First-principles data

1. NbMo (Fd$\bar{3}$m): r2SCAN meta-GGA unit cell volume (Z = 8) 266.2 Å³
2. In3CuAl3Ge2 (P-62m): PET-OMat-S (machine-learned potential) unit cell volume 178.9 Å³, number of atoms in the cell 9, volume per atom 19.88 Å³
3. TlF3 (I-4): r2SCAN+rVV10 unit cell volume 382.1 Å³, number of atoms in the cell 32
4. Y3ONTe2 (Pnma): r2SCAN meta-GGA unit cell volume 654.1 Å³, number of atoms in the cell 28
5. MnNiAc$_{2}$O$_{6}$ (P$\bar{3}$m1): r2SCAN+U unit cell volume 367.2 Å³, number of formula units Z 3
6. Os$_{2}$Fe$_{2}$LaSr$_{2}$NaO$_{12}$ (P4/mmm): r2SCAN+U unit cell volume 239.8 Å³, number of atoms in the cell 20, volume per atom 11.99 Å³
7. GaCuS$_{2}$ (P4/mmm): PET-OMat-S (machine-learned potential) unit cell volume 63.95 Å³, number of atoms in the cell 4
8. La$_{3}$LiSe$_{4}$ (I4/mmm): LAK unit cell volume 459.5 Å³, number of formula units Z 2
9. Al$_{3}$PdAg$_{2}$Zr$_{3}$ (P$\bar{6}$2m): HSE06 hybrid DFT unit cell volume 164.7 Å³, number of atoms in the cell 9
10. SrAl2P2 (P63/mmc): DFT-LDA unit cell volume (Z = 2) 217.3 Å³
11. Ir$_{3}$RhV$_{2}$ (Cmmm): r2SCAN meta-GGA unit cell volume 164.8 Å³, number of atoms in the cell 12, volume per atom 13.73 Å³
12. VZr$_{3}$C$_{2}$N$_{2}$ (P$\bar{6}$m2): GGA-PBEsol unit cell volume (Z = 1) 89.40 Å³
13. WVS3Te (P3m1, no. 156): PBE+D3(BJ) unit cell volume 110.2 Å³, number of formula units Z 1
14. Nb$_{3}$ZrO$_{6}$ (R$\bar{3}$): r2SCAN meta-GGA unit cell volume (hexagonal axes, Z = 6) 843.5 Å³, volume per atom 14.06 Å³
15. ThMnGa3 (P42/mmc): r2SCAN meta-GGA unit cell volume 191.1 Å³, number of formula units Z 2
16. TaSc$_{2}$C$_{2}$ (C2/c): r2SCAN+SOC unit cell volume (20 atoms) 291.0 Å³
17. AlCo$_{2}$Fe$_{2}$ (R$\bar{3}$m): GGA-PBEsol unit cell volume (hexagonal axes, Z = 3) 167.0 Å³
18. B11 AgZr (P4/nmm): EAM (force field) (remark: doubtful: it relaxed to a cell whose proportions differ from the given one's by over 8%) unit cell volume (Z = 2) 81.40 Å³
19. rhombohedral perovskite LaCrO3: r2SCAN+U+rVV10 unit cell volume (hexagonal axes) 349.5 Å³, number of formula units Z 6
20. AlGaTm (P$\bar{6}$m2): r2SCAN meta-GGA unit cell volume (Z = 1) 58.53 Å³, volume per atom 19.51 Å³
21. AlAgSeS (Cc): r2SCAN meta-GGA unit cell volume (Z = 4) 365.3 Å³
22. LaCrCl3F3 (Fmm2): PBEsol+U unit cell volume (32 atoms) 781.5 Å³, volume per atom 24.42 Å³
23. Mn$_{2}$Rb$_{3}$As$_{2}$F$_{13}$ (C2/m): r2SCAN+U unit cell volume 632.8 Å³, number of atoms in the cell 40
24. HfZrPb$_{2}$O$_{6}$ (P4/mmm): SevenNet-0 (machine-learned potential) unit cell volume 146.3 Å³, number of formula units Z 1, volume per atom 14.63 Å³